Calculated properties

We ran DFT (PBEsol) on Li$_{4}$RuO$_{4}$ (space group I4/m) and found that its unit cell volume is 182.1 Å³ and its number of formula units Z is 2.
When Ir$_{8}$O (space group R-3m) is calculated with DFT (r2SCAN), the unit cell volume (hexagonal axes, 54 atoms) is 763.0 Å³.